Simulation summary

NiCu5Zn2 (Pbam) was studied in DFT (r2SCAN), where its unscreened plasma energy of free electrons equals 5.96 eV, its least unscreened plasma energy over polarisations equals 5.39 eV, its lowest plasmon equals 10.76 eV, its plasmonic quality −ε1/ε2 at 633 nm equals 0.98, its sunlight absorbed by an opaque piece equals 25 % and its daylight through a 10 nm film equals 29 %.

Within r2SCAN+U, Sr2MnScO6 (Fm-3m) is found to have a unscreened plasma energy of free electrons of 2.16 eV, a lowest plasmon of 1.18 eV, a width of clear window above plasmon of 2.18 eV, a sunlight absorbed by an opaque piece of 77 %, a daylight through a 10 nm film of 96 % and a mean interband ε2 from 800 to 2500 nm of 1.0.

Within DFT (r2SCAN), Ba3Rh4Ga4 (I-43m) is found to have a unscreened plasma energy of free electrons of 3.01 eV, a lowest plasmon of 10.74 eV, a plasmonic quality −ε1/ε2 at 633 nm of 0.41, a sunlight absorbed by an opaque piece of 46 %, a daylight through a 10 nm film of 40 % and a mean interband ε2 from 800 to 2500 nm of 31.

Sr2Au4Zn5 (Fmmm) was studied in DFT (r2SCAN), where its unscreened plasma energy of free electrons equals 4.93 eV, its least unscreened plasma energy over polarisations equals 4.10 eV, its lowest plasmon equals 8.32 eV, its plasmonic quality −ε1/ε2 at 633 nm equals 0.73, its sunlight absorbed by an opaque piece equals 32 % and its daylight through a 10 nm film equals 32 %.

LaPtAlGe2 (I4mm) was studied in DFT (r2SCAN), where its unscreened plasma energy of free electrons equals 5.01 eV, its least unscreened plasma energy over polarisations equals 4.09 eV, its lowest plasmon equals 15.07 eV, its plasmonic quality −ε1/ε2 at 633 nm equals 0.13, its sunlight absorbed by an opaque piece equals 42 % and its daylight through a 10 nm film equals 23 %.

MgHfIrPt (F-43m) was studied in DFT (r2SCAN), where its unscreened plasma energy of free electrons equals 6.10 eV, its lowest plasmon equals 15.18 eV, its plasmonic quality −ε1/ε2 at 633 nm equals 0.84, its sunlight absorbed by an opaque piece equals 36 %, its daylight through a 10 nm film equals 51 % and its mean interband ε2 from 800 to 2500 nm equals 39.

Within DFT (r2SCAN), MgNi5B2 (Immm) is found to have a unscreened plasma energy of free electrons of 4.39 eV, a least unscreened plasma energy over polarisations of 3.53 eV, a lowest plasmon of 16.88 eV, a plasmonic quality −ε1/ε2 at 633 nm of 0.52, a sunlight absorbed by an opaque piece of 37 % and a daylight through a 10 nm film of 27 %.

Co3Ge (Cmcm) was studied in DFT (r2SCAN), where its unscreened plasma energy of free electrons equals 5.26 eV, its least unscreened plasma energy over polarisations equals 4.67 eV, its lowest plasmon equals 20.36 eV, its sunlight absorbed by an opaque piece equals 39 %, its daylight through a 10 nm film equals 22 % and its width of hyperbolic range equals 0.00 eV.